Computed values

* tetragonal Bi15Po2O16Cl15 in P4mm: HSE06+D3 bandgap calculated with spin–orbit coupling (SOC) 1.23 eV, ρ 8.15 g/cc, energy relative to the most stable decomposition products 37 meV atom⁻¹